A neutral O vacancy in BaGa2As2O7 (R32) (O-rich) was studied in HSE, where its defect formation enthalpy ΔH<sub>f</sub> equals 3.1 eV. A neutral Cu antisite on the Sc site (10-fold site) in CuGa<sub>2</sub>Sc<sub>2</sub> (C2/m, monoclinic) (30-atom cell, from the pure elements) was studied in LDA (remark: doubtful: it includes the strain energy of another functional's geometry), where its defect formation enthalpy ΔH<sub>f</sub> equals 2.0 eV. Within HSE, a neutral Ta monovacancy (next to 1 C and 2 N) in CNTa<sub>4</sub> (C2/m, monoclinic) (36-atom cell, from the pure elements) (remark: doubtful: it includes the strain energy of another functional's geometry) is found to have a defect formation enthalpy ΔH<sub>f</sub> of 3.5 eV. A neutral Fr monovacancy in CFFrO<sub>3</sub>Pb (P-6m2, hexagonal) (28-atom cell, from the pure elements) was studied in mBEEF (remark: doubtful: it includes the strain energy of another functional's geometry), where its defect formation enthalpy ΔH<sub>f</sub> equals 4.8 eV. A neutral O monovacancy in La<sub>9</sub>Ni<sub>5</sub>O<sub>19</sub> (Pmma, orthorhombic) (O-rich) was studied in r²SCAN, where its defect formation enthalpy ΔH<sub>f</sub> equals 2.5 eV. Within LDA, a neutral In-on-As antisite (site 1 of 5) in In2Ga2BAs5 (Cm) (50-atom cell, from the pure elements) (remark: doubtful: it includes the strain energy of another functional's geometry) is found to have a defect formation enthalpy ΔH<sub>f</sub> of 1.2 eV. Within GGA-PBEsol, a neutral In antisite on the Ba site (site 2 of 2) in Ba<sub>3</sub>In<sub>2</sub>O<sub>9</sub>W (P-3m1, trigonal) (45-atom cell, from the pure elements) is found to have a defect formation enthalpy ΔH<sub>f</sub> of 5.0 eV. A neutral P vacancy in SrP2 (P21/c) (site 4e at 0.29 0.63 0.93, P-rich) was studied in r²SCAN, where its defect formation enthalpy ΔH<sub>f</sub> equals 1.4 eV. The neutral H interstitial in Nb<sub>14</sub>PtRu (Cmmm, orthorhombic) (32-atom cell, from the pure elements) was studied in GGA-PBEsol, where its defect formation enthalpy ΔH<sub>f</sub> equals -0.4 eV. A neutral Ga vacancy (site 1 of 5) in Ga5Al3P8 (Cm) (32-atom cell, from the pure elements) was studied in r2SCAN+D3(BJ), where its defect formation enthalpy ΔH<sub>f</sub> equals 4.8 eV. A neutral Ba monovacancy in Ba<sub>2</sub>O<sub>13</sub>Zr<sub>6</sub> (C2/m, monoclinic) (42-atom cell, from the pure elements) was studied in HSE (remark: doubtful: it includes the strain energy of another functional's geometry), where its defect formation enthalpy ΔH<sub>f</sub> equals 0.6 eV. Within LDA, a neutral Se monovacancy in a sheet of HfS<sub>2</sub>Se<sub>2</sub>V (36-atom cell, from the pure elements) (remark: doubtful: it includes the strain energy of another functional's geometry) is found to have a defect formation enthalpy ΔH<sub>f</sub> of 1.1 eV. Within r²SCAN, a neutral Pt monovacancy (next to 4 Mg and 8 Pt) in BiMgPt<sub>6</sub> (P4/mmm, tetragonal) (32-atom cell, from the pure elements) is found to have a defect formation enthalpy ΔH<sub>f</sub> of 1.7 eV. Within HSE06+D3(BJ), a neutral Zr monovacancy in Pt<sub>3</sub>Se<sub>10</sub>Zr<sub>2</sub> (P-3m1, trigonal) (45-atom cell, from the pure elements) (remark: doubtful: it includes the strain energy of another functional's geometry) is found to have a defect formation enthalpy ΔH<sub>f</sub> of 8.7 eV. Within r2SCAN+SOC, a neutral Ru antisite on the La site (3-fold site) in CaLa<sub>2</sub>Ru (C2/m, monoclinic) (24-atom cell, from the pure elements) is found to have a defect formation enthalpy ΔH<sub>f</sub> of 2.0 eV. A neutral N monovacancy (next to 3 Mg and 3 Ta) in Mg<sub>5</sub>N<sub>8</sub>Ta<sub>3</sub> (R-3m, rhombohedral) (32-atom cell, from the pure elements) was studied in r²SCAN, where its defect formation enthalpy ΔH<sub>f</sub> equals 3.9 eV. A neutral Cu antisite on the Ta site in Cu<sub>2</sub>KSe<sub>4</sub>Ta (Pm, monoclinic) (32-atom cell, from the pure elements) was studied in HSE (remark: doubtful: it includes the strain energy of another functional's geometry), where its defect formation enthalpy ΔH<sub>f</sub> equals 5.5 eV. A neutral Te monovacancy (site 1 of 4) in Ge<sub>3</sub>STe<sub>2</sub> (P1, triclinic) (48-atom cell, from the pure elements) was studied in r²SCAN (remark: doubtful: it includes the strain energy of another functional's geometry), where its defect formation enthalpy ΔH<sub>f</sub> equals 0.6 eV. Within r2SCAN+D3(BJ), the neutral H interstitial in F<sub>3</sub>Lu (Pm-3m, cubic) (32-atom cell, Lu-rich) (remark: doubtful: it includes the strain energy of another functional's geometry) is found to have a defect formation enthalpy ΔH<sub>f</sub> of 2.2 eV. A neutral C monovacancy (site 2 of 6) in C<sub>6</sub>MoSi<sub>4</sub>W (P3m1, trigonal) (48-atom cell, from the pure elements) was studied in TM (remark: doubtful: it includes the strain energy of another functional's geometry), where its defect formation enthalpy ΔH<sub>f</sub> equals 2.0 eV. A neutral Te vacancy (next to 3 Bi) in Ge2Bi2STe4 (R3m) (36-atom cell, from the pure elements) was studied in LDA (remark: doubtful: it includes the strain energy of another functional's geometry), where its defect formation enthalpy ΔH<sub>f</sub> equals 1.4 eV.